Computed values

Compound; Space group; Case; Method; Remark; E_b of one added C atom [eV]
Ni2Sn; P63/mmc; interstitial C; r2SCAN; with the framework broken; -1.81